Na4BrF3 (Pm-3m) by r²SCAN (remark: doubtful: it includes the strain energy of another functional's geometry) => alloy formation enthalpy from the Fm-3m parent compounds NaF and NaBr 226.2 meV per atom